Computed values

Calculations on intermetallic ScFe2 in Fd-3m, No. 227 with WC yield a net moment of 2.51 μB/formula unit. With PBE+U, we obtain for Ca2WCrO6 in P21/c a net moment of 4.0 μB/formula unit. Calculations on intermetallic MoCo2 in Fd-3m, No. 227 with PBE (remark: another spin order may be lower) yield a net moment of 1.43 μB/formula unit. Calculations on intermetallic AgCo in P-6m2, No. 187 with PW91 (remark: another spin order may be lower) yield a net moment of 1.65 μB/formula unit.